Computed values

According to PBEsol, NpAu2Ge2 (Fmmm, #69) (remark: not the ground state) has a unit cell volume (Z = 4) of 383.7 Å³. According to PBEsol, ZrV4Mo (F-43m, #216) has a unit cell volume of 356.7 Å³ and a number of atoms in the cell of 24.